DFT results

r²SCAN+rVV10 gives SbSiSe$_4$ (space group C2/m) a cell volume of 662.6 Å³ and a number of formula units Z of 4.
vdW-DF-cx predicts that full-Heusler GaFeCo$_2$ has a cell volume (16 atoms) of 180.5 Å³.
PBE gives HfTi2VO8 (space group Cm) a cell volume of 305.7 Å³ and a number of atoms in the cell of 24.
r²SCAN gives AlRuZr$_4$C$_2$ (space group P$\bar{6}$m2) a cell volume of 131.8 Å³ and a number of formula units Z of 1.
r²SCAN+rVV10 gives Ga$_2$AuAgTe$_4$ (space group I$\bar{4}$2m) a cell volume (Z = 2) of 478.9 Å³.
PBEsol predicts that RuCuBaYO$_5$ (space group P4mm) has a cell volume of 113.4 Å³, a number of formula units Z of 1 and a volume per atom of 12.60 Å³.
PBEsol predicts that Mn$_2$Au$_3$ (space group I4/mmm) (remark: not the ground state) has a cell volume of 159.2 Å³ and a number of atoms in the cell of 10.
r²SCAN predicts that rock-salt yttrium monotelluride has a cell volume of 234.1 Å³ and a number of atoms in the cell of 8.